Calculations on YPtAl2 in Cmcm with r²SCAN yield a CIE L* of 79, a color coordinate a* of 1, a CIE 1976 b* coordinate of 4 and a CIE 1976 a,b chroma of 4.
With r²SCAN, we obtain for RhPdPtCu in P4mm a CIE L* of 87, a color coordinate a* of 0.00, a CIE 1976 b* coordinate of 4 and a CIE 1976 a,b chroma of 4.
With r²SCAN, we obtain for V3C2 in R-3c, rhombohedral a CIE L* of 80, a color coordinate a* of 0.00, a CIE 1976 b* coordinate of 4 and a CIE 1976 a,b chroma of 4.
Calculations on In3AgRh2La3 in P-62m, hexagonal with r²SCAN yield a CIE L* of 78, a color coordinate a* of 1, a CIE 1976 b* coordinate of 2 and a CIE 1976 a,b chroma of 2.
With r²SCAN, we obtain for Sc2Pt4GaAl in Amm2 a CIE L* of 76, a color coordinate a* of -1, a CIE 1976 b* coordinate of 4 and a CIE 1976 a,b chroma of 4.
Calculations on RhPd2Pt in P4/mmm with r²SCAN yield a CIE L* of 89, a color coordinate a* of 0.00, a CIE 1976 b* coordinate of 4 and a CIE 1976 a,b chroma of 4.
Calculations on SrRh2Ge2 in I4/mmm with r²SCAN yield a CIE L* of 72, a color coordinate a* of 4, a CIE 1976 b* coordinate of -2 and a CIE 1976 a,b chroma of 5.
Calculations on Au4Cu5 in I4/mmm, tetragonal with r²SCAN yield a CIE L* of 84, a color coordinate a* of 1, a CIE 1976 b* coordinate of 12 and a CIE 1976 a,b chroma of 12.